Calculated properties

## MgRh₅ (space group R32)
r2SCAN results
unit cell volume (hexagonal axes): 252.4 Å³
number of formula units Z: 3

## ZrSnS4 (space group P-3m1)
r2SCAN+rVV10 results
unit cell volume (Z = 1): 137.5 Å³

## Ta4RhGa (space group I422)
PET-OMAD-S (machine-learned potential) results
unit cell volume (Z = 2): 198.7 Å³

## Na₂LiS₃ (space group Amm2)
SevenNet-l3i5 (machine-learned potential) results
unit cell volume: 507.8 Å³
number of atoms in the cell: 24
volume per atom: 21.16 Å³

## PdPt₄Ni₃ (space group I4/mmm)
EAM (force field) results
unit cell volume (16 atoms): 211.4 Å³

## Y₃V₃Tl₂C₂ (space group P4̄m2)
PBE results
remark: doubtful
unit cell volume: 188.6 Å³
number of atoms in the cell: 10

## Mn₃Rh₄O₁₁H (space group P6̄m2)
r2SCAN results
unit cell volume (Z = 1): 191.9 Å³
volume per atom: 10.10 Å³

## AgCuIn₂S₄ (space group P1)
r2SCAN results
unit cell volume (Z = 2): 365.3 Å³

## Ti4Ru6Bi2SbAs (space group Cm)
r2SCAN results
unit cell volume: 474.3 Å³
number of atoms in the cell: 28

## CdGa₂SiO₆ (space group P3̄m1)
rVV10 results
unit cell volume: 116.9 Å³
number of formula units Z: 1

## CdSbBO₅ (space group C2/c)
r2SCAN results
unit cell volume (Z = 4): 343.7 Å³

## TaNbW₂ (space group P4/mmm)
vdW-DF-cx results
unit cell volume: 66.48 Å³
number of formula units Z: 1

## hcp tantalum
MS2 results
unit cell volume: 36.18 Å³
number of atoms in the cell: 2

## CaSnF₆ (space group Cmcm)
r2SCAN results
unit cell volume (Z = 4): 655.4 Å³
volume per atom: 20.48 Å³

## InGaAlP3 (space group P3m1)
PET-MAD-S 1.6 (machine-learned potential) results
unit cell volume: 132.7 Å³
number of atoms in the cell: 6
volume per atom: 22.12 Å³

## Mg₁₄HfNb (space group Amm2)
r2SCAN results
unit cell volume (Z = 2): 699.8 Å³

## ordered Hg₀.₂₅Zn₀.₇₅S₀.₇₅Te₀.₂₅ (space group R3m)
Stillinger-Weber (force field) results
unit cell volume (hexagonal axes): 551.3 Å³
number of atoms in the cell: 24

## In₅AlN₆ (space group Pm)
r2SCAN results
unit cell volume: 176.1 Å³
number of formula units Z: 1
volume per atom: 14.67 Å³

## NaBaP₃O₉ (space group P2₁2₁2₁)
PBE results
unit cell volume: 829.9 Å³
number of formula units Z: 4

## LiCaFeAs₂ (space group P4/nmm)
r2SCAN results
unit cell volume: 180.9 Å³
number of atoms in the cell: 10
volume per atom: 18.09 Å³

## manganese(II) oxide (MnO) (space group Iba2)
r2SCAN+U results
unit cell volume: 444.5 Å³
number of atoms in the cell: 32

## K₄BrF₃ (space group Pm3̄m)
LDA results
unit cell volume: 180.1 Å³
number of formula units Z: 1

## rock salt thorium monocarbide
MS2 results
unit cell volume (8 atoms): 149.9 Å³

## CsGaGeO₄ (space group P6₃)
r2SCAN results
unit cell volume (14 atoms): 244.9 Å³

## K2NaSb (space group P63mc)
LDA results
unit cell volume: 288.4 Å³
number of formula units Z: 2

## CaVO(PO₄) (space group C2/c)
r2SCAN+U results
unit cell volume: 367.0 Å³
number of formula units Z: 4

## LaPd2As2 (space group I4/mmm)
vdW-DF2 results
unit cell volume: 221.8 Å³
number of formula units Z: 2

## LiAgH2 (space group Pmn21)
PBEsol results
unit cell volume (8 atoms): 81.25 Å³
volume per atom: 10.16 Å³

## NbVNi₁₂In₂ (space group I4/mmm)
r2SCAN results
unit cell volume (32 atoms): 384.9 Å³

## Cd3Zn4Te7 (space group R3m)
PBEsol results
unit cell volume (hexagonal axes, Z = 3): 1282 Å³

## Y₂ZnPbBi (space group R3̄m)
r2SCAN results
unit cell volume (hexagonal axes): 1628 Å³
number of formula units Z: 12
volume per atom: 27.14 Å³

## Sn3GeS2Se6 (space group P3m1)
r2SCAN+D3(BJ) results
unit cell volume: 295.3 Å³
number of formula units Z: 1